compound & space group & functional & remark & result \\
\hline
MgAuSb & F-43m & r²SCAN & - & magnetic moment per formula unit 0.00 μB \\
double perovskite Ba$_2$CaOsO$_6$ & - & revTPSS & not the ground state & total magnetic moment 1.97 μB per formula unit \\
Be(NH$_2$)Br & P222$_1$, no. 17 & r2SCAN+rVV10 & - & magnetic moment per formula unit 0.00 μB \\
ZnCN$_2$ & I$\bar{4}$m2, no. 119 & r2SCAN+rVV10 & - & total magnetic moment per formula unit 0.00 μB \\
HfZrIr$_2$Co$_2$Tl$_2$ & P$\bar{4}$m2, no. 115 & r²SCAN & another spin order may be lower & total spin moment 2.29 μB/formula unit \\
VBrCl2 & C2/m & r2SCAN+U & the magnetic order is undecided & total magnetic moment 2.0 μB per formula unit \\
Mg$_2$HfAs & Pmm2, no. 25 & r2SCAN+rVV10 & - & total spin moment per formula unit 0.00 μB \\
Nd2CoGe2 & C2/m & PBEsol & 4f moments left out & magnetic moment 0.00 μB/formula unit \\
Nb4S9 & R3m & r2SCAN+D4 & - & total magnetic moment 0.00 μB/formula unit \\
monoclinic F$_{6}$K$_{2}$PdRb & P2$_{1}$/c & r²SCAN & - & total spin moment per formula unit 1.0 μB \\
Zr$_2$Te & Pnma, no. 62 & r²SCAN & - & magnetic moment 0.00 μB/formula unit \\
Nd$_2$CN$_2$O$_2$ & P$\bar{3}$m1, no. 164 & PBEsol+SOC & other calculations of this phase find no net moment & total spin moment 5.90 μB/formula unit \\
ScZr3N4 & C2/m & r²SCAN & - & total spin moment 0.00 μB per formula unit \\
MoCo$_5$Si$_4$ & P4/mmm, no. 123 & PBEsol+SOC & another spin order may be lower & net magnetic moment per formula unit 2.21 μB \\
Cu$_2$BrCl$_3$ & Pm, no. 6 & r2SCAN+D3(BJ) & doubtful; another spin order may be lower & magnetic moment 2.00 μB per formula unit \\
NbMoF6 & P4/mmm & r2SCAN+U & - & total magnetic moment 1.00 μB/formula unit \\
VRhSb & F$\bar{4}$3m, no. 216 & WC & other calculations of this phase find no net moment & net magnetic moment 1.00 μB/formula unit \\
Rb3ScBr6 & Fm-3m & r2SCAN+rVV10 & - & total magnetic moment 0.00 μB per formula unit \\
LiSiB & F-43m & HSE06 & - & magnetic moment 0.00 μB/formula unit \\
Pb$_4$MnSe$_2$Te$_3$ & I4mm, no. 107 & PBEsol & not the ground state & total spin moment 5.0 μB/formula unit \\
Ni4PtO6 & P2/m & r2SCAN+rVV10 & - & magnetic moment 0.00 μB/formula unit \\
Mo$_3$Ru$_2$Ir$_2$Zn$_3$ & C2/m, no. 12 & r²SCAN & - & magnetic moment 0.00 μB per formula unit \\
La$_2$MnCo$_3$ & Cmcm, no. 63 & r²SCAN & - & magnetic moment per formula unit 0.00 μB \\
β-CuI & P6$_3$mc, no. 186 & r2SCAN+D3 & - & total magnetic moment 0.00 μB per formula unit \\